Simulation summary

orthorhombic BiF3(010)/cubic GaN(100) interface | r2SCAN+rVV10 with HSE06 band edges | barrier height for holes going from the film to the substrate: -1.72 eV
ZrW2Mo5 in I4/mmm, tetragonal, cell parameters taken from TaW2Mo5 | LAK | electronic DOS in a window of about ±0.2 eV centered on the Fermi energy: 0.485 states/eV per atom
RbK3(SeO4)2 in P-3m1 | r2SCAN | cell volume per atom: 18.7 Å³ per atom
Ca2ZnAl in Amm2 | r2SCAN | hyperbolic spectral bandwidth Δ(ħω): 0.00 eV | mean imaginary part of the interband dielectric function from 800 to 2500 nm: 32
CaZnOS in P63mc | r2SCAN | E_coh: 4.42 eV/atom
Zr segregated on the Ti site at the C49-TiSi2(010)/Si(001) contact interface, 1.69 × 10¹⁴ atoms per square centimeter | HSE06 (remark: the contact is strongly strained; an idealized interface; the same calculation in r2SCAN failed its lab check) | ΔE_seg from C49-TiSi2: -0.42 eV
Zr2N2S in P6_3/mmc, hexagonal, absolute temperature 600 K | r2SCAN | κph: 8.9 W/m·K | phonon thermal conductivity of the isotopically pure crystal: 9.1 W/m·K | κph with boundary scattering for 100 nm grains: 6.6 W/m·K | phonon thermal diffusivity: 3.4 mm²/s | volumetric specific heat at constant volume: 2.65 MJ/(m³ K) | heat-capacity-weighted anharmonic linewidth (% of frequency): 1.9
Cu2Ge2As3P in C2 | HSE06 | calculated energy gap: 0.00 eV
Cu6InAl in Pmm2, orthorhombic | r2SCAN | cell volume per atom: 12.9 Å³ per atom
NiGaS2 in I2_12_12_1, orthorhombic, absolute temperature 300 K | r2SCAN | phonon thermal conductivity in the a direction inside one 100 nm grain: 2.7 W/m·K | phonon thermal conductivity in the b direction inside one 100 nm grain: 2.7 W/m·K | c-axis lattice thermal conductivity of a single 100 nm grain: 2.4 W/m·K
ZnSiAsP in Cc, monoclinic, interstitial H (H_i), in the growth limit that most favours this defect | r2SCAN with HSE06 band edges | defect formation energy with EF halfway between the VBM and CBM: 1.85 eV
BaY2F8 in C2/m | r2SCAN | elastic stiffness C11: 187 GPa | elastic stiffness C12: 46.4 GPa | elastic stiffness C13: 47.1 GPa | elastic stiffness C22: 176 GPa | elastic stiffness C23: 56.5 GPa | elastic stiffness C33: 154 GPa
Tc2FeGa3(103) in P4/mmm, tetragonal | r2SCAN | surface energy γ: 1.39 J m⁻²
LiCuThSe3 in Cmcm, orthorhombic | r2SCAN | occupied Se 4p band center relative to the valence band maximum: -2.45 eV
Mg4Co5Ru3 in P-6m2, hexagonal, double counting: fixed, bands: pbesol, kelvin: 600 | PBEsol+DMFT at 600 K with a fixed double counting | magnetic-ion contribution to the states at the poorer edge of the DMFT gap (0 if there is no gap or a wide band sets it): 0.00 %
Sr7Zr(BO3)6 in R-3 | GW (G₀W₀@r2SCAN) | calculated energy gap: 7.14 eV
Ni2In-type Rb2S in P6_3/mmc, hexagonal | r2SCAN | magnetization M: 0.00 μB per atom
SrZrSi in Cmcm, orthorhombic | r2SCAN | magnetization M: 0.00 μB per atom
MgGeSb2 in I-42d, tetragonal | HSE06 | calculated Eg^dir: 1.00 eV | calculated SOC-corrected band gap: 0.82 eV | calculated lowest direct bandgap including spin-orbit interaction: 0.82 eV
PrP2 in P2_1/c, monoclinic | r2SCAN | ε2^inter(3 eV): 13 | ε2^inter(5 eV): 12
Ba2CoPdO6 in C2/m | r2SCAN+U | 5p-projected electron count per Ba site in the occupied bands: 5.9 | centroid of the occupied Ba 5p PDOS (EF = 0): -10.81 eV | 3d-projected electron count per Co site in the occupied bands: 6.9 | centroid of the occupied Co 3d PDOS (EF = 0): -4.30 eV | 4d-projected electron count per Pd site in the occupied bands: 7.8 | centroid of the occupied Pd 4d PDOS (EF = 0): -4.18 eV
SnSi3 in P3m1, neutral Sn vacancy (site 2 of 3), 36-atom cell | HSE06 | electronic DOS in a window of about ±0.4 eV centered on the Fermi energy: 0.161 states/eV per atom
Li2CeSc2Se6 in C2/m, monoclinic | HSE06 | calculated energy gap: 1.85 eV
francisite-type ErCu3O2(SeO3)2Cl, absolute temperature 300 K | r2SCAN | phonon thermal conductivity along the a axis: 1.5 W/m·K | lattice thermal conductivity κl in the b direction: 1.7 W/m·K | c-axis phonon thermal conductivity kph: 1.0 W/m·K